DFT results

[r²SCAN] SrMg2Ir2 [I4/mmm]: stiffness coefficient c11 = 133 GPa, stiffness coefficient c12 = 33.8 GPa, stiffness coefficient c13 = 65.6 GPa, stiffness coefficient c33 = 142 GPa, stiffness coefficient c44 = 35.6 GPa, stiffness coefficient c66 = 27.1 GPa